Simulation summary

Crystal	Space group	Case	Functional	Remark	Result
Ba₄Hf₃O₁₀	I4/mmm	interstitial Hf	r2SCAN with HSE06 band edges	-	unpaired electrons (charge +4) 0.00; unpaired electrons (charge +3) 1; unpaired electrons (charge +2) 0.00
Be₂Sn₃Se₃S₃Cl₄(103̄)	P1̄	-	DFT-r2SCAN	-	surface energy 0.10 J/m2
Ru₂FeAl	Fm3̄m	spins tetrahedral	DFT-PBEsol	doubtful	energy relative to the parallel start 77.49 meV per Fe atom
BiPdSbO₆	P3̄1c	-	r2SCAN with spin–orbit coupling	The undoped crystal's own electrons and holes change the coefficient by 10 μV/K or more up to 10¹⁸ per cm³ at 900 K, and the second set's often at heavier doping and lower temperature too. Those values hang on the gap, and on giving electrons and holes the same relaxation time. r2SCAN usually makes a gap too narrow. HSE06 gives these bands a gap of 2.10 eV	undoped conductivity over relaxation time (900 K) 0.0042 ×10¹⁸ per Ω m s
CrNbVO₆	P4₂nm	-	r2SCAN+U	-	field gradient Vzz (Cr) -1.18 ×10²¹ V/m²; field gradient's asymmetry (Cr) 0.96; quadrupole coupling size (Cr) 4.27 MHz; highest NQR line (Cr) 2.44 MHz; field gradient Vzz (Nb) 4.87 ×10²¹ V/m²; field gradient's asymmetry (Nb) 0.24
Cu2HgSnS4	I-42m	at 6 GPa	DFT-PBEsol	-	volume 19.5 Å³/atom
K₃Pb₂USe₆	C2/m	-	r2SCAN+rVV10	-	theoretical band gap 1.30 eV
Sr2ZnO2Cl2	I4/mmm	-	DFT-r2SCAN	-	electrons per atom (filled shells, Zn 3d) 9.9; band centre from the valence band top (filled shells, Zn 3d) -6.22 eV; electrons per atom (filled shells, O 2p) 5.4; band centre from the valence band top (filled shells, O 2p) -3.02 eV; electrons per atom (filled shells, Cl 3p) 5.7; band centre from the valence band top (filled shells, Cl 3p) -4.53 eV
Ba₂CaCl₆	Immm	-	r2SCAN+rVV10	-	hole mass (along b) 1.1 m_e; hole mass (along a) 1.9 m_e; hole mass (along c) 2.1 m_e
amorphous Fe65Co17Nb13Zr5	-	-	DFT-r2SCAN	a learned potential made the glass	density 7.975 g/cm³; formation energy 0.093 eV/atom
Y2AgAu3In2	P-4m2	-	r2SCAN+rVV10	doubtful: it includes the strain energy of another functional's geometry	energy of mixing from YAg2In and YAu2In in the Fm-3m structure -6.607 meV/atom
Fe₂SeS₃	Pm	-	DFT-r2SCAN	-	isochoric specific heat at 298 K 0.439 J/(g K)
rock-salt SrTe(210)	-	outermost layer half a layer of SrTe, subsurface SrTe	r2SCAN+rVV10	-	outer atoms move out from slab middle (Sr) -0.15 Å; outer atoms move out from slab middle (Te) 0.08 Å
Hf₂AgZn₃	Fmmm	-	DFT-r2SCAN	-	field gradient Vzz (Ag) 10.9 ×10²¹ V/m²; field gradient's asymmetry (Ag) 0.04
MgPdAu4	C2/m	(010) surface	DFT-r2SCAN	-	surface energy 1.14 J/m2
NaCl-type TbSb	-	-	DFT-HSE06	4f levels left out	theoretical band gap 0.00 eV